| Formula | Symmetry | Theory | Correlation contribution to the cohesive energy [eV per atom] |
|---|---|---|---|
| As1 Cd1 P1 | I2₁2₁2₁ | derived from AFQMC on cohesion (with the RPA's size correction) | 1.70 |